Computed values

Si on Ga's site next to a vacancy of In in CuAu-I ordered InGaAs2 in P-4m2 (an ordered alloy) was studied in HSE (remark: Si_Ga–v_In can rearrange into a lower defect), where its total magnetisation (charge state 0) equals 2 μ_B. Within r²SCAN, AgHg2AlS4 in I-42m is found to have an ordinary index of refraction no (E ⊥ c) of 2.650 and an index of refraction for c-polarized light of 2.619. C12H10Br2N2 in P21/c was studied in r²SCAN+rVV10, where its atomic volume equals 11 Å³/atom. La_Ba in Al2BaTe4 in P4/nbm, No. 125 was studied in r²SCAN+rVV10 with HSE06 band edges (remark: further charges may be stable), where its number of unpaired electrons in the +1 charge state equals 0.00 and its number of unpaired electrons in the 0 charge state equals 1. Within r²SCAN, Zn2Ba3Si4 in C2/m, No. 12 is found to have a Re εr at 633 nm wavelength of 8.4 and a dielectric loss factor ε″ at 633 nm wavelength of 12. ZrUBaS6 in P-31c, No. 163 was studied in r²SCAN+rVV10, where its average Bader charge of Ba equals 1.58 e, its average Bader charge of U equals 2.20 e, its average Bader charge of Zr equals 2.19 e and its average Bader charge of S equals -1.00 e. Within r²SCAN+rVV10 with HSE06 band edges, tetragonal ZrO2(001)/cubic Y2Ti2O7(100) is found to have a valence band discontinuity ΔEv (positive if higher in ZrO2) of 0.636 eV and a conduction band discontinuity ΔEc (positive if higher in ZrO2) of 1.83 eV. Within GGA-PBEsol, Pd5Mg in P-62m (on the lattice of Pd5Zn) (remark: doubtful) is found to have a DOS within ~0.2 eV of EF of 1.204 states/eV per atom. Nb2AuGa in P4/mmm was studied in r²SCAN, where its atomic volume equals 17 Å³/atom. Within r²SCAN+rVV10 with HSE06 band edges, O_Br in Nb3SBr7 in P3m1, No. 156 (3d site at (0.83, 0.17, 0.73), at the chemical potential limit giving the lowest defect formation energy) is found to have an energy of defect formation with the Fermi level at the gap centre of 0.81 eV. Ni15Fe2Ca2 in R-3m, No. 166 was studied in r²SCAN, where its atomic volume equals 12 Å³/atom. Within r²SCAN, Mg3Pd2Zn4 in C2/m is found to have a Re εr at 633 nm wavelength of -15 and a dielectric loss factor ε″ at 633 nm wavelength of 17. Ni2LaSbC in Cmcm, No. 63 was studied in HSE, where its calculated band gap equals 0.0 eV. Within r²SCAN+U, InScMn2O6 in R3, No. 146 (temp. 300 K) is found to have a median MFP of heat-carrying phonons of 60 nm, a median group velocity of heat-carrying phonons of 3.5 km s⁻¹ and a median phonon lifetime (heat-carrying modes) of 13 ps. YbRbSb in P4/nmm, No. 129 was studied in r²SCAN+rVV10, where its average electron effective mass equals 0.65 m0. hexagonal TiZnO3 was studied in r²SCAN, where its bulk modulus K equals 194 GPa.